{"compound": "trigonal thallium mercury gallium fluoride TlHgGaF6", "space_group": "P312, No. 149", "method": "r2SCAN meta-GGA", "energy above hull [meV/atom]": 36, "cohesive energy [eV/atom]": 3.44, "density [g/cm³]": 6.09, "formation energy with spin-orbit coupling [eV/atom]": -2.229}
{"compound": "monoclinic Cr1 Cu1 O8 P2", "space_group": "P2_1/m, No. 11", "method": "r2SCAN+U", "distance to the next valence band of its spin [eV]": 0.00}
{"compound": "monoclinic yttrium aluminum indium nitride YAl2InN4", "space_group": "P2/m, No. 10", "method": "r2SCAN meta-GGA", "remark": "doubtful", "mean electron effective mass [m_e]": 0.32}
{"compound": "orthorhombic potassium copper chloride K2Cu2Cl5", "space_group": "Ima2, No. 46", "method": "HSE06 hybrid DFT", "sizes of the largest moments within atomic spheres (Cu) [μB]": 0.44}
{"compound": "monoclinic B6 F2 Li2 O9", "space_group": "Cc, No. 9", "system": "Mn_Li, site 4a at 0 0.04 0", "method": "r2SCAN with HSE06 band edges", "zero phonon line (hole capture at charge -1) [eV]": 5.54, "relaxation energy (hole capture at charge -1) [eV]": 2.57, "mean phonon energy (hole capture at charge -1) [meV]": 94, "classical barrier to nonradiative capture (hole capture at charge -1) [eV]": 0.86, "emission peak if radiative (hole capture at charge -1) [eV]": 2.97, "emission width at 300 K (hole capture at charge -1) [eV]": 1.19}
{"compound": "tetragonal TlS", "space_group": "I4/mcm, No. 140", "system": "on the r2SCAN+rVV10 structure", "lab value": "TlS (TlS II, α-NaFeO2 type, R-3m): optical gap = 1.0 eV (298 K, high-pressure phase retained at ambient pressure, uncertainty 0.1 eV, optical absorption)", "method": "G0W0@r2SCAN", "computed least direct gap [eV]": 1.83}
{"compound": "monoclinic magnesium cadmium selenide Mg2CdSe3", "space_group": "Cc, No. 9", "system": "N_Se, site 4a at 0.37 0.26 0.63, in the growth that favours it most", "method": "r2SCAN+rVV10 with HSE06 band edges", "formation energy with Fermi level at valence band top (charge +3) [eV]": 3.27, "formation energy with Fermi level at valence band top (charge +2) [eV]": 2.89, "formation energy with Fermi level at valence band top (charge +1) [eV]": 2.94, "formation energy with Fermi level at valence band top (charge 0) [eV]": 3.00, "formation energy with Fermi level at valence band top (charge -1) [eV]": 3.74}
{"compound": "amorphous HfSiO4", "system": "Ge on Si's site, mean over sites, Fermi level at the valence band's top, against Ge and Si", "method": "r2SCAN meta-GGA", "remark": "the same calculation in HSE06 failed its lab check; a learned potential made the glass", "formation energy (charge +1) [eV]": 3.80, "formation energy (charge 0) [eV]": 3.87, "formation energy (charge -1) [eV]": 7.99, "formation energy (charge -2) [eV]": 10.53}
{"compound": "orthorhombic cesium lanthanum cadmium telluride CsLaCdTe3", "space_group": "Cmcm, No. 63", "method": "r2SCAN+rVV10", "field gradient Vzz (Cs) [×10²¹ V/m²]": 1.37, "field gradient's asymmetry (Cs)": 0.62, "quadrupole coupling size (Cs) [MHz]": 0.114, "highest NQR line (Cs) [MHz]": 0.023, "field gradient Vzz (La) [×10²¹ V/m²]": 4.36, "field gradient's asymmetry (La)": 0.18}
{"compound": "monoclinic silver zinc indium telluride AgZnInTe3", "space_group": "Cm, No. 8", "method": "r2SCAN+rVV10 with HSE06 band edges", "p type limit above valence band [eV]": -0.03, "n type limit below conduction band [eV]": 0.32}
{"compound": "amorphous As56Te44", "method": "a learned potential", "density [g/cm³]": 5.265, "number density [atoms/nm³]": 32.318, "mean coordination": 2.667}
{"compound": "trigonal intermetallic Ba2Au", "space_group": "P-3m1, No. 164", "system": "+4.5% shear strain between [11-20] and [0001]", "method": "HSE06 hybrid DFT", "remark": "without LO-TO splitting", "highest zone-center phonon frequency [cm-1]": 82}
{"compound": "amorphous silicon zinc oxide (Zn/(Si+Zn) = 0.31)", "method": "r2SCAN+rVV10", "remark": "a learned potential made the glass", "density [g/cm³]": 2.935, "Young's modulus [GPa]": 61.012, "mean coordination of the cations": 3.942, "mean bond length [Å]": 1.725, "formation energy [eV/atom]": -2.617}
{"compound": "Nb3Pt(111) on top of AlNbO4(001)", "method": "r2SCAN+rVV10", "shortest distance across [Å]": 2.08, "interface dipole [eV]": 0.287}
{"compound": "rhombohedral As1 F6 Rb1", "space_group": "R-3, No. 148", "system": "electron carriers", "method": "HSE06 + SOC", "Seebeck coefficient at 300 K (doping 1e+18 per cm³) [μV/K]": -464, "Seebeck coefficient at 300 K (doping 1e+19 per cm³) [μV/K]": -270, "Seebeck coefficient at 300 K (doping 1e+20 per cm³) [μV/K]": -104, "Seebeck coefficient at 300 K (doping 1e+21 per cm³) [μV/K]": -25}
{"compound": "tetragonal intermetallic BaAgAl6", "space_group": "P4/mmm, No. 123", "method": "r2SCAN meta-GGA", "field gradient Vzz (Ba) [×10²¹ V/m²]": 3.81, "field gradient's asymmetry (Ba)": 0.00, "quadrupole coupling size (Ba) [MHz]": 21.7, "highest NQR line (Ba) [MHz]": 10.9, "field gradient Vzz (Ag) [×10²¹ V/m²]": 2.83, "field gradient's asymmetry (Ag)": 0.00}